Computed values

Within HSE06, Sc2RuMg in P4/mmm (at 1.5 GPa) (remark: without LO-TO splitting) is found to have a highest optical phonon frequency at Γ of 306 cm^-1.

Ca3PN3 in P4/mmm, No. 123 (in the unit cell of Ca3BN3) was studied in PET-MAD-S 1.6 (machine-learned potential) (remark: without LO-TO splitting), where its highest optical phonon frequency at Γ equals 1028 cm^-1.

Within r²SCAN+rVV10, HgGa4As4Se in R3m, No. 160 (remark: without LO-TO splitting) is found to have a highest optical phonon frequency at Γ of 277 cm^-1.

Within PBEsol, ordered HgSe0.5Te0.5 in R3m, No. 160 (remark: without LO-TO splitting) is found to have a highest optical phonon frequency at Γ of 167 cm^-1.